zirconium triselenide (ZrSe<sub>3</sub>) [P2<sub>1</sub>/m] by DFT-PBE -> N(E) within ~0.2 eV of E<sub>F</sub> 0.105 states/eV per atom
CaO<sub>2</sub>Zn [I4<sub>1</sub>/amd] by DFT-PBEsol -> formation enthalpy -2.20 eV/atom
Ba<sub>2</sub>Pd [P-3m1] by PBEsol with the coupling to phonons -> Sommerfeld coefficient 3.20 mJ/(mol K²)
CuPt-type As<sub>2</sub>GaIn, +2.4% equibiaxial strain in (0001) by LAK -> energy relative to the unstrained structure 11.90 meV per atom, direction-averaged in-plane stress σ<sub>ip</sub> (positive for tension) 2.789 GPa